DFT results

Bi4Au2YLa (space group P4mm, #99) | r2SCAN+rVV10 | imaginary dielectric function ε2 (interband only) at 3 eV: 14 | imaginary dielectric function ε2 (interband only) at 5 eV: 6.6
CaMnRhAs2 (space group I-4m2) | r2SCAN | logarithmic derivative of the magnetic moment with respect to volume: 0.35 | inverse volume compressibility: 66.6 GPa
MnTl2TeO6 (space group P-31c, #163) | r2SCAN+U+rVV10 | valence-band separation Ev1 − Ev2 within the VBM spin channel: 0.67 eV
Na2KSbO4 (space group I-42m, #121), using the RbNa2SbO4 cell parameters | r2SCAN | lowest zone-center optical phonon frequency (negative if imaginary): 95.48 cm^-1 | orientationally averaged electronic relative permittivity εr,∞: 2.637 | mean long-wavelength refractive index: 1.624 | birefringence Δn (ne − no): 0.013
Bi6FeP2O14F2 (space group C2/c) | r2SCAN+U shifted to the HSE06 gap | long-wavelength refractive index: 2.08 | ε∞: 4.32 | n(589 nm): 2.15 | static electronic birefringence: 0.076 | birefringence at 589 nm: 0.086 | lowest photon energy with direct absorption coefficient α_dir ≥ 1 μm⁻¹: 3.91 eV
PaBaCsS4 (space group I4mm, #107) | r2SCAN+rVV10 | energy above the convex hull: 32 meV per atom | cohesive energy Ec: 5.16 eV/atom | density: 4.67 g cm⁻³ | formation energy E_f calculated with spin–orbit coupling (SOC): -2.001 eV/atom
PrNi4Cd (space group F-43m), (311) surface, ending in Cd over 3 Ni | r2SCAN | workfunction: 3.71 eV
NbVFe (space group Imma), +2.4% biaxial strain in the (010) plane, other dimensions held | MS0 | magnetic moment: 0.23 μB per atom
KBaVS4 (space group P21/m) | r2SCAN+rVV10 | energy above the convex hull: 0.0 meV per atom | cohesive energy Ec: 4.53 eV/atom | density: 3.09 g cm⁻³
Yb2Si2O7, thin (110)-oriented layer, thickness ~11 Å, S replacing the outermost O atoms | HSE06 (remark: 4f levels left out) | E_vac − E_CBM: 2.45 eV
Ti2Er2O7 pyrochlore | r2SCAN (remark: without LO-TO splitting) | ω_max(Γ): 797 cm^-1
Pd3SbO8 (space group R-3m, #166), neutral O vacancy defect (VO) (next to 2 Pd and 1 Sb), supercell of 24 atoms | PBEsol (remark: doubtful: the average over energy may be far from the value at the Fermi level itself, and can even change the other way) | electronic density of states near the Fermi level (within about 0.4 eV): 0.300 states/eV per atom